Simulation summary

* CaMgCu₂Si₂ (#164): r²SCAN orbital-resolved DOS at E_F for Ca 3d (eV⁻¹ per Ca atom) 0.38, orbital-resolved DOS at E_F for Cu 3d (eV⁻¹ per Cu atom) 0.12, orbital-resolved DOS at E_F for Si 3p (eV⁻¹ per Si atom) 0.53
* magnesium cobalt sulfide(110) (#227), outermost layer MgCoS₂, subsurface S, from the bulk band edges: r²SCAN surface ionization potential 5.66 eV
* Zr2TiSe6 (P-31m): r²SCAN theoretical E_gap 0.33 eV
* ε-GaSe(0001)/In₂Se₃(10-10) heterointerface: r2SCAN+rVV10 with HSE06 band edges valence band offset ΔE_v (positive if lower in In₂Se₃) 0.786 eV, conduction band offset ΔE_c (positive if lower in In₂Se₃) 0.702 eV
* Mo (Im-3m): LAK theoretical E_gap 0.00 eV; vs lab value: band gap = 0 eV (a metal, no gap)
* ZrTiMoPd (#216): r²SCAN unscreened intraband plasma energy 3.47 eV, energy of the lowest plasmon mode 12.91 eV, −ε_1/ε_2 at 633 nm 0.19, solar energy absorption of an opaque layer 35 %, fraction of daylight transmitted by a 10-nm-thick film 19 %, average interband ε₂ between 800 and 2500 nm 63
* TiTaCr (Amm2): r²SCAN smallest chromium–chromium separation d_min 2.44 Å, first-neighbor distance r(Ti–Cr) 2.45 Å, first-neighbor distance r(Ta–Cr) 2.88 Å
* MgPt₇Sb₂P₂ (#139): r²SCAN Fermi-level density of states 0.45 per eV per atom
* Sc₄AlC₂Sb (#187): MACE-MPA-0 (machine-learned potential) (remark: without LO-TO splitting) highest optical phonon frequency at Γ 451 cm⁻¹
* TiOSCl₆ (#2): r2SCAN+U+rVV10 hole mass m_h at 19° off the b-axis 2.1 m_e, m_h at 22° to the (100) plane normal 2.6 m_e, effective hole mass along a direction tilted 2° from the normal to the a–b plane 49 m_e
* C₁₀H₁₀N₂O₄ (#14): r2SCAN+rVV10 G 4.3 GPa, E-modulus 11.5 GPa, Poisson's ratio σ 0.33, ρ 1.45 g/cm^3, bulk modulus (K) 10.7 GPa, universal anisotropic index 4.1
* MgHfNi₂Bi₂ (#122), electrons as charge carriers: HSE06 + SOC Seebeck coefficient at 900 K and a carrier concentration of 1e+18 cm⁻³ 17 μV K⁻¹, Seebeck coefficient at 900 K and a carrier concentration of 1e+19 cm⁻³ -39 μV K⁻¹, Seebeck coefficient at 900 K and a carrier concentration of 1e+20 cm⁻³ -277 μV K⁻¹, Seebeck coefficient at 900 K and a carrier concentration of 1e+21 cm⁻³ -156 μV K⁻¹
* Bi₂ZnVO₆ (#99): r2SCAN+U net magnetic moment μ 0.00 μB/atom
* LaB12H12 (P31c): r²SCAN local magnetic moment on La 0.36 μB
* β-calcium chromite, temp. 300 K: r2SCAN+U median mean free path of heat-carrying phonons 52 nm, median group velocity v_g of the heat carriers 4.5 km s⁻¹, median lifetime of the phonons responsible for heat conduction 9.6 ps
* W₂B(101)/cubic ZnS(110) stack: r2SCAN+rVV10 (remark: this method failed a lab check: work of separation) ideal work of separation (W_sep) 2.20 J/m2
* BaNi₂P₈(114) (#139), ISPIN = 1: r²SCAN (remark: perhaps lowered by a distortion) surface energy σ 0.41 J/m2
* ordered Hf₀.₅Zr₀.₅W₂ (#216): GGA-PBEsol density of electronic states g(E) within roughly 0.2 eV on either side of the Fermi level 0.432 states/eV per atom, isotropically averaged Drude plasma energy 4.708 eV, product of resistivity and electron mean free path, averaged over directions 14.55 10⁻¹⁶ Ω m²
* PtSe₄ (#14): HSE theoretical E_gap 0.00 eV
* KCuVCl₆ (#5): r2SCAN+U+rVV10 net magnetic moment μ 0.11 μB/atom
* AgNi2InSb (P3m1), on the lattice of CoNi2InSb: PBEsol+DMFT largest long-lived d-shell local moment in the paramagnetic state 0.034 μB, largest instantaneous d-electron local moment 0.925 μB, mass enhancement factor 1.159
* MgPd₂Si (#63): r²SCAN hyperbolic spectral bandwidth Δ(ħω) 0.00 eV, average interband ε₂ between 800 and 2500 nm 28
* MgTiAu₂ (#225): r²SCAN imaginary part of the interband dielectric function at 0.5 eV 44, imaginary part of the interband dielectric function at 0.75 eV 45, imaginary part of the interband dielectric function at 1 eV 26, imaginary part of the interband dielectric function at 1.25 eV 18, imaginary part of the interband dielectric function at 1.5 eV 15, imaginary part of the interband dielectric function at 2 eV 12
* KRhF₅ (#74): HSE size of the largest magnetic moment inside any rhodium atomic sphere 0.59 μB